[PBE] GeSi5N8 (space group Pm): cell volume V (14 atoms) = 153.2 Å³, volume per atom = 10.94 Å³
[HSE06] PbSrInSbO6 (space group F-43m): cell volume V (40 atoms) = 544.0 Å³, volume per atom = 13.60 Å³